{"formula": "β-GaSe", "xc": "LDA", "unit-cell volume (Z = 4) [Å³]": 190.4}
{"formula": "Ru4Fe2NiAl7", "sg": "C2/m", "xc": "PBEsol", "unit-cell volume (28 atoms) [Å³]": 352.8}
{"formula": "orthorhombic Ca2CoO3", "sg": "Immm", "xc": "BEEF-vdW", "volume of the unit cell (Z = 2) [Å³]": 151.8, "volume per atom [Å³]": 12.65}
{"formula": "cubic Ti3Si", "sg": "Pm-3n", "xc": "r²SCAN-L", "unit-cell volume (8 atoms) [Å³]": 123.7, "volume per atom [Å³]": 15.47}